DFT results

Within r²SCAN, HfCN₂Cl₂ in Cmmm, No. 65 is found to have a volume of the conventional unit cell (12 atoms) of 275.9 Å³. Within EAM (force field), AlCuCoW in P4mm, No. 99 (remark: doubtful: it relaxed to a cell whose proportions differ from the given one's by over 8%) is found to have a volume of the conventional unit cell (Z = 1) of 55.51 Å³. Within GGA-PBEsol, LaCuOS in P4/nmm is found to have a volume of the conventional unit cell (8 atoms) of 129.8 Å³. Sn₄CoFe in I422, No. 97 was studied in PET-OMat-S (machine-learned potential), where its volume of the conventional unit cell equals 227.6 Å³ and its number of atoms in the cell equals 12. AlGa₂P₃ in I-4m2, No. 119 was studied in r2SCAN+D3(BJ), where its volume of the conventional unit cell (12 atoms) equals 240.9 Å³ and its volume per atom equals 20.07 Å³. Within GGA-PBEsol, Ca4InAuN2 in Amm2 is found to have a volume of the conventional unit cell of 325.8 Å³, a number of formula units Z of 2 and a volume per atom of 20.36 Å³. Within r²SCAN, Au3O4 in P21/c is found to have a volume of the conventional unit cell of 196.0 Å³, a number of formula units Z of 2 and a volume per atom of 14.00 Å³. GaB₂Sb₃ in Cc, No. 9 was studied in GGA-PBEsol, where its volume of the conventional unit cell equals 503.1 Å³ and its number of formula units Z equals 4. Within PET-OMat-S (machine-learned potential), Cd₂Cu₂N in P4/mmm, No. 123 is found to have a volume of the conventional unit cell (5 atoms) of 81.41 Å³ and a volume per atom of 16.28 Å³. Within r²SCAN, CaSnC₂O₆ in P-1, No. 2 is found to have a volume of the conventional unit cell (Z = 4) of 523.2 Å³. Within HSE, Rb₆TeSe₅ in P31m, No. 157 is found to have a volume of the conventional unit cell of 496.7 Å³ and a number of formula units Z of 1. Hg₂Pb₄Se₅Te in P-3m1, No. 164 was studied in r2SCAN+SOC, where its volume of the conventional unit cell equals 336.3 Å³, its number of atoms in the cell equals 12 and its volume per atom equals 28.02 Å³. Within r²SCAN, In₃Au₅Rb₂ in C2/m, No. 12 is found to have a volume of the conventional unit cell (40 atoms) of 1045 Å³. NiCo₈Cu₂ in C2/m, No. 12 was studied in EAM (force field), where its volume of the conventional unit cell equals 247.2 Å³ and its number of atoms in the cell equals 22. MgHf2N3 in Pnma was studied in r²SCAN, where its volume of the conventional unit cell (24 atoms) equals 268.8 Å³ and its volume per atom equals 11.20 Å³. A-type Lu₂O₃ in P-3m1, No. 164 was studied in optB88-vdW, where its volume of the conventional unit cell (Z = 1) equals 64.98 Å³. Within r²SCAN, W4B in Cmcm is found to have a volume of the conventional unit cell (Z = 4) of 278.4 Å³. Within GGA-PBEsol, TeSe3 in P4/mmm is found to have a volume of the conventional unit cell of 95.99 Å³ and a number of atoms in the cell of 4. AlGaZn₂Ca in I-4m2, No. 119 was studied in MS0, where its volume of the conventional unit cell (Z = 2) equals 187.7 Å³. Within r²SCAN, IrBa₂O₄ in C2, No. 5 is found to have a volume of the conventional unit cell of 1355 Å³, a number of atoms in the cell of 84 and a volume per atom of 16.13 Å³. SnTiO₄ in I-4m2, No. 119 was studied in GGA-PBEsol, where its volume of the conventional unit cell equals 151.8 Å³ and its number of formula units Z equals 2. Ti₁₆Lu₁₅PbO₅₆ in Cm, No. 8 was studied in r²SCAN, where its volume of the conventional unit cell (352 atoms) equals 4073 Å³ and its volume per atom equals 11.57 Å³. Within PET-OMat-S (machine-learned potential), AlW₅ in C2/m, No. 12 is found to have a volume of the conventional unit cell of 191.7 Å³ and a number of atoms in the cell of 12. Within WC, MgBe2As2 in P-3m1 is found to have a volume of the conventional unit cell (5 atoms) of 78.71 Å³ and a volume per atom of 15.74 Å³. CoRhAs2 in P-3m1 was studied in HSE, where its volume of the conventional unit cell equals 57.83 Å³, its number of formula units Z equals 1 and its volume per atom equals 14.46 Å³. ZnSCl₂ in C2, No. 5 was studied in PBE0, where its volume of the conventional unit cell (Z = 16) equals 2264 Å³. Within MACE-MPA-0+D3(BJ) (machine-learned potential), Ca6Se5 in C2/m is found to have a volume of the conventional unit cell of 595.1 Å³, a number of formula units Z of 2 and a volume per atom of 27.05 Å³. SnVSe₄ in P3m1, No. 156 was studied in PBE+D3(BJ), where its volume of the conventional unit cell (6 atoms) equals 135.5 Å³. Ni₃Ti in Pmmn, No. 59 was studied in EAM (force field), where its volume of the conventional unit cell (Z = 2) equals 98.56 Å³. Within HSE, HgGe₂O₅ in Pbam, No. 55 is found to have a volume of the conventional unit cell of 353.3 Å³, a number of formula units Z of 4 and a volume per atom of 11.04 Å³. Bi₂Hg₂Pt₃ in R-3m, No. 166 was studied in r2SCAN+rVV10, where its volume of the conventional unit cell (hexagonal axes) equals 463.7 Å³, its number of atoms in the cell equals 21 and its volume per atom equals 22.08 Å³. Within HSE, HgZn₆S₆Se in R3m, No. 160 is found to have a volume of the conventional unit cell (hexagonal axes, 42 atoms) of 890.1 Å³.